tetragonal Ge2 Ru2 Tm1 (space group I4/mmm) by r²SCAN (remark: 4f moments left out) -> net magnetisation 0.00 μB per formula unit
RaSeS (space group P-1) by r2SCAN+rVV10 -> net magnetisation 0.00 μB per formula unit
EuMgH4 (space group Cmc21) by r²SCAN -> net magnetisation 7.00 μB per formula unit
VO(SeO3) (space group P21/c) by r2SCAN+U (remark: the magnetic order is undecided) -> net magnetisation 1.00 μB per formula unit
rhombohedral Ge2 Ni1 O5 (space group R3) by r2SCAN+U -> net magnetisation 0.00 μB per formula unit
AgBi5Nb4O18 (space group Cm) by r2SCAN+rVV10 -> net magnetisation 0.00 μB per formula unit
monoclinic Ge1 Na2 O3 (space group C2/m) by r²SCAN -> net magnetisation 0.00 μB per formula unit
orthorhombic Cr2 Fe2 O9 Sc2 (space group Pbam) by r²SCAN -> net magnetisation 0.00 μB per formula unit
Ti3Pt4Sb4 (space group I-42m) by r²SCAN -> net magnetisation 0.00 μB per formula unit
orthorhombic Cr1 O6 Pb3 (space group Cmc2_1) by GGA-PBEsol -> net magnetisation 0.00 μB per formula unit
tetragonal Co2 Fe1 Hf3 (space group P4/mmm) by r²SCAN (remark: doubtful; another spin order may be lower) -> net magnetisation 2.27 μB per formula unit
cubic Ga1 Ni1 Pt1 Re1 (space group F-43m) by GGA-PBE (remark: not the ground state) -> net magnetisation 0.98 μB per formula unit
monoclinic Al4 O5 (space group P2_1) by r²SCAN -> net magnetisation 0.00 μB per formula unit
rhombohedral F6 Fe1 Fr1 (space group R-3m) by HSE (remark: other calculations of this phase find no net moment) -> net magnetisation 3.00 μB per formula unit
tetragonal Fe6 Pd1 Pt1 (space group P4/mmm) by HSE (remark: another spin order may be lower) -> net magnetisation 19.19 μB per formula unit
cubic Al1 C1 Mn3 (space group Pm-3m) by GGA-PBE (remark: other calculations of this phase find no net moment) -> net magnetisation 3.89 μB per formula unit
monoclinic Cs2 In1 Nb1 Se4 (space group C2) by r2SCAN+rVV10 -> net magnetisation 0.00 μB per formula unit
SmCu2Sn2 (space group P4/nmm) by r²SCAN (remark: 4f moments left out) -> net magnetisation 0.00 μB per formula unit
cubic K2 Mg1 Np1 O6 (space group Fm-3m) by r²SCAN -> net magnetisation 1.0 μB per formula unit
orthorhombic Ag3 Sb1 Te3 (space group Pnma) by r2SCAN+D4 -> net magnetisation 0.00 μB per formula unit
Mo2C (space group Pn-3m) by r²SCAN -> net magnetisation 0.00 μB per formula unit
hexagonal Fe1 Mn3 O7 Si1 (space group P6_3) by r²SCAN (remark: another spin order may be lower) -> net magnetisation 18.40 μB per formula unit
orthorhombic Ce1 Rh1 Zn1 (space group Pnma) by r²SCAN (remark: the magnetic order is undecided) -> net magnetisation 0.80 μB per formula unit
orthorhombic Al1 C2 N1 Si2 (space group Pmn2_1) by r²SCAN -> net magnetisation 0.00 μB per formula unit
monoclinic Hf2 Pt1 S5 (space group Pm) by r2SCAN+rVV10 -> net magnetisation 0.00 μB per formula unit
Tl2Sb (space group P-62m) by r²SCAN -> net magnetisation 0.00 μB per formula unit
monoclinic Ga1 In1 O6 V2 (space group Cm) by r2SCAN+U -> net magnetisation 2.0 μB per formula unit
tetragonal Co2 Fe2 Ge1 Sn1 Ti2 (space group P4mm) by r²SCAN -> net magnetisation 0.00 μB per formula unit
rhombohedral La13 Rh4 Sb9 Te4 (space group R3) by r²SCAN -> net magnetisation 0.00 μB per formula unit
orthorhombic Cl5 Er1 Tl2 (space group Pnma) by r2SCAN+rVV10 (remark: 4f moments left out) -> net magnetisation 0.00 μB per formula unit
monoclinic Ba1 P2 Si1 (space group C2/c) by r2SCAN+rVV10 -> net magnetisation 0.00 μB per formula unit
tetragonal Co2 Fe1 Mn1 N1 (space group P4/mmm) by PBEsol+SOC (remark: another spin order may be lower) -> net magnetisation 7.89 μB per formula unit